{"formula": "ZnSnTeO6", "sg": "No. 150", "case": "electrons", "xc": "r2SCAN+SOC", "maximum S²σ/τ at 300 K [×10¹⁰ W/(m K² s)]": 2.1, "maximum S²σ/τ at 600 K [×10¹⁰ W/(m K² s)]": 5.8, "maximum S²σ/τ at 900 K [×10¹⁰ W/(m K² s)]": 11}